{"formula": "Al1 Ga1 Li2 S2 Se2", "sg": "C2, #5", "xc": "r²SCAN0", "volume of the conventional unit cell (16 atoms) [Å³]": 335.4}
{"formula": "copper silver phosphide Cu₅AgP", "sg": "P4/mmm, #123", "xc": "PBEsol", "unit cell volume [Å³]": 91.47, "number of formula units Z": 1}
{"formula": "cesium silver copper selenide CsAgCu₂Se₂", "sg": "P3̄1m, #162", "xc": "PBE", "volume of the conventional unit cell [Å³]": 594.2, "number of formula units Z": 3, "volume per atom [Å³]": 33.01}
{"formula": "potassium dysprosium manganese selenide KDyMnSe₃", "sg": "Cmcm, #63", "xc": "r²SCAN+rVV10", "cell volume V (Z = 4) [Å³]": 651.4}